Simulation summary

DFT (r2SCAN) gives Hf<sub>2</sub>ZrNiPd<sub>3</sub>As<sub>4</sub> (Pm) a volume of 17.5 A^3/atom.